Computed values

monoclinic Re<sub>3</sub>P (rhenium phosphide) [C2/m]; DFT (PBE); unit cell volume (Z = 4) 228.2 Å³; volume per atom 14.26 Å³